Calculated properties

[r2SCAN] Ag₆Se₂ClF (R3, no. 146): avg. Bader charge (Ag) = 0.41 e, avg. Bader charge (Se) = -0.54 e, avg. Bader charge (Cl) = -0.63 e, avg. Bader charge (F) = -0.77 e
[r2SCAN] Ir₂CaSr (Amm2, no. 38): avg. Bader charge (Sr) = 1.33 e, avg. Bader charge (Ca) = 1.37 e, avg. Bader charge (Ir) = -1.35 e
[r2SCAN+U] inverse spinel Ga₂NiO₄ (Imma, no. 74): avg. Bader charge (Ni) = 1.32 e, avg. Bader charge (Ga) = 1.97 e, avg. Bader charge (O) = -1.32 e
[r2SCAN] Au₃FeSc₄ (P4/mmm, no. 123): avg. Bader charge (Sc) = 1.57 e, avg. Bader charge (Fe) = -1.37 e, avg. Bader charge (Au) = -1.64 e
[r2SCAN] Re₂NaK₃O₉ (P6₃/mmc, no. 194): avg. Bader charge (K) = 0.88 e, avg. Bader charge (Na) = 0.89 e, avg. Bader charge (Re) = 3.06 e, avg. Bader charge (O) = -1.07 e
[r2SCAN+rVV10] C₇H₇N₅S (C2/c, no. 15): avg. Bader charge (C) = 0.40 e, avg. Bader charge (H) = 0.25 e, avg. Bader charge (N) = -0.90 e, avg. Bader charge (S) = -0.04 e
[r2SCAN] Pd₃W (Pmmn, no. 59): avg. Bader charge (W) = 1.13 e, avg. Bader charge (Pd) = -0.38 e
[r2SCAN] Ni₂LaAsP (P4/nmm, no. 129): avg. Bader charge (La) = 1.56 e, avg. Bader charge (Ni) = -0.09 e, avg. Bader charge (As) = -0.46 e, avg. Bader charge (P) = -0.92 e
[r2SCAN] TaHfP (Pnma, no. 62): avg. Bader charge (Hf) = 1.37 e, avg. Bader charge (Ta) = 0.43 e, avg. Bader charge (P) = -1.79 e
[r2SCAN+rVV10] RbFeCrTe3 (P21/m): avg. Bader charge (Rb) = 0.79 e, avg. Bader charge (Fe) = 0.58 e, avg. Bader charge (Cr) = 1.02 e, avg. Bader charge (Te) = -0.79 e
[r2SCAN] BiYO₂S (P3m1, no. 156): avg. Bader charge (Y) = 2.17 e, avg. Bader charge (Bi) = 1.82 e, avg. Bader charge (O) = -1.35 e, avg. Bader charge (S) = -1.28 e
[r2SCAN] BiMg2IrO8 (Cmmm): avg. Bader charge (Bi) = 2.56 e, avg. Bader charge (Mg) = 1.77 e, avg. Bader charge (Ir) = 2.47 e, avg. Bader charge (O) = -1.07 e
[r2SCAN] InIr₂Fe₄Si (P4̄m2, no. 115): avg. Bader charge (Fe) = 0.39 e, avg. Bader charge (Ir) = -1.39 e, avg. Bader charge (In) = 0.49 e, avg. Bader charge (Si) = 0.74 e
[r2SCAN+U] LaFeO₄ (P1̄, no. 2): avg. Bader charge (La) = 2.21 e, avg. Bader charge (Fe) = 1.65 e, avg. Bader charge (O) = -0.97 e
[r2SCAN] Sr6RuIr2O12 (C2/m): avg. Bader charge (Sr) = 1.60 e, avg. Bader charge (Ru) = 1.88 e, avg. Bader charge (Ir) = 1.75 e, avg. Bader charge (O) = -1.25 e
[r2SCAN] InZr₂ScN (P4/mmm, no. 123): avg. Bader charge (Sc) = 1.44 e, avg. Bader charge (Zr) = 1.21 e, avg. Bader charge (In) = -1.78 e, avg. Bader charge (N) = -2.08 e
[r2SCAN] Pt2Cu3Au (P4/mmm): avg. Bader charge (Pt) = -0.43 e, avg. Bader charge (Cu) = 0.39 e, avg. Bader charge (Au) = -0.30 e
[r2SCAN] Cr₃C (Cmcm, no. 63): avg. Bader charge (Cr) = 0.53 e, avg. Bader charge (C) = -1.59 e
[r2SCAN+rVV10] Ac₂C₂I (C2/c, no. 15): avg. Bader charge (Ac) = 1.72 e, avg. Bader charge (C) = -1.30 e, avg. Bader charge (I) = -0.84 e
[r2SCAN] Hf₂CoLaN₄ (Cmcm, no. 63): avg. Bader charge (La) = 1.79 e, avg. Bader charge (Co) = 0.68 e, avg. Bader charge (Hf) = 2.30 e, avg. Bader charge (N) = -1.77 e
[r2SCAN] Co₃Fe₁₃ (P4/mmm, no. 123): avg. Bader charge (Fe) = 0.06 e, avg. Bader charge (Co) = -0.26 e
[r2SCAN] AgRu₄Y₅ (P4/mmm, no. 123): avg. Bader charge (Y) = 1.51 e, avg. Bader charge (Ru) = -1.61 e, avg. Bader charge (Ag) = -1.11 e
[r2SCAN] Sn₂Mg₅ (Cmcm, no. 63): avg. Bader charge (Mg) = 1.18 e, avg. Bader charge (Sn) = -2.96 e
[r2SCAN+rVV10] K3RaI4 (P63/mmc): avg. Bader charge (K) = 0.82 e, avg. Bader charge (Ra) = 1.02 e, avg. Bader charge (I) = -0.85 e
[r2SCAN+rVV10] C₁₃H₁₂Cl₂N₄OS (P1̄, no. 2): avg. Bader charge (C) = 0.26 e, avg. Bader charge (H) = 0.11 e, avg. Bader charge (O) = -1.19 e, avg. Bader charge (N) = -0.81 e, avg. Bader charge (S) = 0.23 e, avg. Bader charge (Cl) = -0.22 e
[r2SCAN] FeTaAs (F4̄3m, no. 216): avg. Bader charge (Ta) = 1.30 e, avg. Bader charge (Fe) = -0.54 e, avg. Bader charge (As) = -0.76 e
[r2SCAN] CaSrGe (Pnma, no. 62): avg. Bader charge (Sr) = 1.30 e, avg. Bader charge (Ca) = 1.29 e, avg. Bader charge (Ge) = -2.58 e
[r2SCAN] In₃Ir₂Ca₂Ge (Cm, no. 8): avg. Bader charge (Ca) = 1.39 e, avg. Bader charge (Ir) = -1.52 e, avg. Bader charge (In) = 0.12 e, avg. Bader charge (Ge) = -0.10 e
[r2SCAN] ZnK₂P₂O₇ (P4₂/mnm, no. 136): avg. Bader charge (K) = 0.88 e, avg. Bader charge (Zn) = 1.41 e, avg. Bader charge (P) = 3.86 e, avg. Bader charge (O) = -1.56 e
[r2SCAN+rVV10] ZnHgSe₂ (R3m, no. 160): avg. Bader charge (Hg) = 0.42 e, avg. Bader charge (Zn) = 0.84 e, avg. Bader charge (Se) = -0.63 e
[r2SCAN+rVV10] C₂₃H₂₈NO₃P (P1, no. 1): avg. Bader charge (P) = 3.78 e, avg. Bader charge (O) = -1.42 e, avg. Bader charge (N) = -1.66 e
[r2SCAN+rVV10] CeSb (Fm3̄m, no. 225): avg. Bader charge (Ce) = 1.57 e, avg. Bader charge (Sb) = -1.57 e